DFT results

ScAgSe₂ in P3̄m1, #164, biaxially strained by +0.75% in the (0001) plane by GGA-PBEsol => relative change in the (0001) interplanar spacing -0.680 %
indium monotelluride in P6₃/mmc, #194, atomically thin sheet, number of layers: 3 by DFT-LDA => cleavage energy 0.17 J/m2